[r2SCAN+rVV10] HgTlSi5As3 (space group P3m1): unit cell volume (10 atoms) = 238.5 Å³
[GFN1-xTB (tight binding)] monoclinic ScGa5N6 (space group Cm, #8): unit cell volume (24 atoms) = 296.3 Å³
[r2SCAN+U] monoclinic Gd7Cu16UO32 (space group P2, #3): unit cell volume (Z = 1) = 625.0 Å³
[rVV10] cubic RuPtAgAl (space group F-43m, #216): unit cell volume (16 atoms) = 252.9 Å³, volume per atom = 15.81 Å³
[PBEsol] hexagonal MgCo6Ge6 (space group P6/mmm, #191): unit cell volume = 164.6 Å³, number of formula units Z = 1, volume per atom = 12.67 Å³
[PBEsol] monoclinic SnMgO2 (space group P2_1/m, #11): unit cell volume = 127.2 Å³, number of atoms in the cell = 8
[BEEF-vdW] orthorhombic VCo2 (space group Immm, #71): unit cell volume = 68.83 Å³, number of formula units Z = 2
[r2SCAN] Sr2ZrSnO6 (space group Fm-3m): unit cell volume = 552.1 Å³, number of atoms in the cell = 40, volume per atom = 13.80 Å³
[HSE06] orthorhombic YGa2ScN4 (space group Pmm2, #25): unit cell volume = 109.6 Å³, number of atoms in the cell = 8, volume per atom = 13.70 Å³
[r2SCAN] monoclinic La2Ir2Pd (space group C2/m, #12): unit cell volume = 218.8 Å³, number of formula units Z = 2
[PET-OMAD-S (machine-learned potential)] orthorhombic Al3In3P2As3Sb (space group Pmm2, #25): unit cell volume = 304.6 Å³, number of formula units Z = 1, volume per atom = 25.39 Å³
[vdW-DF3-opt2] triclinic tetravanadium heptoxide (V4O7) (space group P-1, #2): unit cell volume = 219.6 Å³, number of formula units Z = 2
[PBEsol] FeGa (space group Pm-3m): unit cell volume = 23.68 Å³, number of formula units Z = 1, volume per atom = 11.84 Å³
[r2SCAN] RaO (space group Fm-3m): unit cell volume = 188.2 Å³, number of atoms in the cell = 8, volume per atom = 23.53 Å³
[EAM (force field)] CuAl2-type Zr2Ni: unit cell volume = 213.4 Å³, number of atoms in the cell = 12
[r2SCAN] rhombohedral Sc3O (space group R-3m, #166): unit cell volume (hexagonal axes) = 488.6 Å³, number of atoms in the cell = 24, volume per atom = 20.36 Å³
[PBEsol] orthorhombic GaAl2B2As5 (space group Imm2, #44): unit cell volume (Z = 2) = 375.4 Å³
[PBE] orthorhombic K2NaGaP2 (space group Ibam, #72): unit cell volume (24 atoms) = 625.9 Å³
[r2SCAN] trigonal AcPaPt2P2 (space group P-3m1, #164): unit cell volume = 126.1 Å³, number of atoms in the cell = 6
[r2SCAN] trigonal Na3Y3C2Cl4 (space group P-3m1, #164): unit cell volume (12 atoms) = 238.6 Å³
[r2SCAN+rVV10] spinel Yb2CdSe4: unit cell volume = 1548 Å³, number of atoms in the cell = 56
[PET-OMAD-S+D3(BJ) (machine-learned potential)] monoclinic germanium phosphide (GeP) (space group C2/m, #12): unit cell volume = 445.5 Å³, number of formula units Z = 12, volume per atom = 18.56 Å³
[PBEsol] Be2SnPbP4 (space group I-4): unit cell volume = 320.0 Å³, number of formula units Z = 2
[PET-OMat-S (machine-learned potential)] IrRh5Al8 (space group P2/m): unit cell volume (14 atoms) = 209.7 Å³, volume per atom = 14.98 Å³
[r2SCAN] monoclinic SiC3O8 (space group C2, #5): unit cell volume = 206.3 Å³, number of atoms in the cell = 24, volume per atom = 8.597 Å³
[r2SCAN+SOC] orthorhombic CaRu2C2 (space group Fddd, #70): unit cell volume (Z = 8) = 537.6 Å³
[r2SCAN+D3(BJ)] monoclinic RbAgF5 (space group C2/m, #12): unit cell volume = 216.8 Å³, number of formula units Z = 2
[PBEsol] U3Sb4 (space group I-43d): unit cell volume = 717.8 Å³, number of formula units Z = 4
[r2SCAN] CoTe (space group P4/nmm): unit cell volume (Z = 2) = 92.20 Å³
[PBEsol] wolframite indium tantalate (space group P2/c, #13): unit cell volume = 144.8 Å³, number of atoms in the cell = 12, volume per atom = 12.07 Å³
[SCAN] cubic MgZrIrTl (space group F-43m, #216): unit cell volume = 284.8 Å³, number of atoms in the cell = 16, volume per atom = 17.80 Å³
[PET-MAD (a learned potential that was trained on r2SCAN), at its own relaxed structure and not DFT's] MgCu2 (space group Fd-3m): unit cell volume = 336.7 Å³, number of atoms in the cell = 24